DFT results

At the HSE06 with spin–orbit coupling level, electrons in AgZnGaSe3 in Cm shows a maximum S²σ/τ at 300 K of 1.4 ×10¹⁰ W/(m K² s), a maximum S²σ/τ at 600 K of 3.8 ×10¹⁰ W/(m K² s) and a maximum S²σ/τ at 900 K of 6.9 ×10¹⁰ W/(m K² s).

According to PET-OMat-S (machine-learned potential), Cu₆TaVS₈ in P-4m2 has a directionally averaged lattice thermal conductivity κ_L at 300 K of 4.334 W/(m·K), a lattice thermal conductivity κ_⊥ (normal to c) at 300 K of 4.026 W/(m·K), a lattice thermal conductivity in the c direction at 300 K of 4.951 W/(m·K) and a direction-averaged lattice contribution to the thermal conductivity at 300 K with every element isotopically pure of 4.361 W/(m·K).

According to DFT-r2SCAN, CdPa₂O₆ in Immm has an electric field gradient V_zz at Cd of 1.35 ×10²¹ V/m², a η_Q(Cd) of 0.55, an electric field gradient V_zz at Pa of -5.57 ×10²¹ V/m² and a η_Q(Pa) of 0.34.

According to r2SCAN+rVV10, SrLa₂InO in P4/mmm has a La–O nearest-neighbor distance of 2.54 Å, a Sr–O nearest-neighbor distance of 2.56 Å and a Sr–In nearest-neighbor distance of 3.59 Å.